Calculated properties

Task: estimate the r2SCAN meta-GGA result for Ca3AgSn in Cmcm.
Answer: reflectance at a wavelength of 450 nm 45 %, reflectance at a wavelength of 550 nm 55 %, reflectance at a wavelength of 633 nm 63 % and reflectance at a wavelength of 650 nm 63 %